With DFT-r2SCAN, we obtain for the beryllium telluride (110)–TaNi₂Ga interface an interface energy E_int of 0.99 J/m^2. With r2SCAN+rVV10, we obtain for a (1 1 1) slab of cubic BiGa₄As₃ (P4̄3m) (terminated by half a plane of Ga, with Ga beneath and, on the other side, terminated by half a plane of Ga, with BiAs₃ beneath) an average surface energy of 0.83 J/m^2 and a mean direction-averaged surface stress (tensile positive) of 1.3 N/m. With r2SCAN shifted to the HSE06 gap, we obtain for monoclinic AgSrF₅ (C2/c) a calculated excess of the optical onset over the energy gap of 0.00 eV, a direct-transition absorption onset at α = 10 × 10⁴ cm⁻¹ of 2.06 eV and a limiting efficiency of a 0.5-micrometre-thick solar cell based on the direct absorption spectrum of 22.0 %. With DFT-HSE06, we obtain for a hydrogen-on-oxygen substitution in a-Sc₂O₃ (mean over sites) (remark: this method failed its lab check; a learned potential made the glass) a (0/+1) donor level above the valence band of 4.84 eV, a (0/+1) donor level below the conduction band of 0.65 eV, a (-1/0) acceptor level above the valence band of 4.85 eV, a (-1/0) acceptor level below the conduction band of 0.64 eV, a (-1/+1) transition level above the valence band of 4.84 eV and a (-1/+1) transition level below the conduction band of 0.64 eV.